formula  symmetry  theory  remark  magnetic moment per formula unit [μB]
Y$_2$CdS$_4$  I-4m2  r2SCAN+rVV10  -  0.00
Mg$_3$Sn$_2$O$_7$  Cmc2$_1$  DFT (r2SCAN)  -  0.00
AlC  C2/m  r2SCAN+rVV10  -  0.00
Ag$_{12}$Ge$_6$OS$_{12}$  P1  DFT (r2SCAN)  -  0.00
CdMnSSe  R3m  PBE+rVV10L  -  0.00
K$_2$ReO$_4$  I4/mmm  DFT (r2SCAN)  -  0.00
Ag$_2$AuGe  Pmm2  DFT (r2SCAN)  -  0.00
CaBe$_2$Ge$_2$  P4/nmm  DFT (r2SCAN)  -  0.00
LuCo$_3$B$_2$  P6/mmm  PBE0  -  0.07
Hf2Ti9SbO24  P2  HSEsol  -  0.00
BaLa$_5$AlSnO$_2$  P4/mmm  DFT (PBEsol)  -  0.00
Au$_2$MoO$_4$  P4$_2$/mcm  DFT (r2SCAN)  -  0.00
Mn$_2$TiRuO$_6$  R-3  r2SCAN+U  the magnetic order is undecided  0.00
MnCo$_2$Ga$_3$  P4/mmm  WC  other calculations of this phase find no net moment  2.33
Ti$_3$Rh$_2$Pd  P4/mmm  DFT (r2SCAN)  -  1.70
Zr$_6$Sn$_2$O  P4/mnc  DFT (r2SCAN)  -  0.00
Fe$_4$Co  Fmmm  DFT (PBEsol)  -  10.95
BaSrCaFeO$_6$  P4/nmm  hybrid DFT (HSE06)  another spin order may be lower  4.0
KCd$_4$As$_3$  R-3m  DFT (r2SCAN)  -  0.00
Ni$_2$Al$_3$Si  R3m  DFT (r2SCAN)  -  0.00
LiNiCoO4  P4122  r2SCAN+U  -  0.00
Cs$_8$Li$_5$Cu$_3$Te$_8$  P-4m2  HSE06+D3  -  0.00
RbFeSiO$_4$  P6$_3$  DFT (PBE)  -  0.00
Ti$_3$Ir$_2$AlO  Fd-3m  DFT (PBEsol)  -  0.00